Computed values

Crystal; Method; Remark; Work of separation [J/m²]
cubic VN(100) on a cubic AlAs(100) substrate; r²SCAN+rVV10; this method failed a lab check: work of separation; 1.37